Simulation summary

According to r²SCAN+U, Li2NiC2O6 [P2_1/c] has a lithium electric field gradient (V_zz) of 0.118 ×10²¹ V/m², a η of the EFG at Li of 0.72, a magnitude of the Li quadrupole coupling constant of 0.114 MHz, a frequency of the uppermost Li NQR line of 0.062 MHz, a nickel electric field gradient (V_zz) of -0.94 ×10²¹ V/m² and a η of the EFG at Ni of 0.84.